Calculated properties

We ran r2SCAN+D4 on dichlorine tetroxide in P21/m, monoclinic and found that its volume of the conventional unit cell (12 atoms) is 211.3 Å³ and its volume per atom is 17.61 Å³. When SnGe9 in I-4m2, tetragonal is calculated with optPBE-vdW, the unit cell volume (20 atoms) is 506.4 Å³ and the volume per atom is 25.32 Å³.